1. rhombohedral B4C [R-3m], Si on C's site, site 3a at 0 0 0: r2SCAN with HSE06 band edges (remark: further charges may be stable) (0/+) defect level above the top of the valence band 0.90 eV, donor ionization energy (0/+) 1.63 eV
2. CuScHfS₄ [Imma, No. 74], Zr substitutional on Sc: DD-RSH-CAM (remark: further charges may be stable) (0/+) defect level above the top of the valence band 1.20 eV, donor ionization energy (0/+) 0.00 eV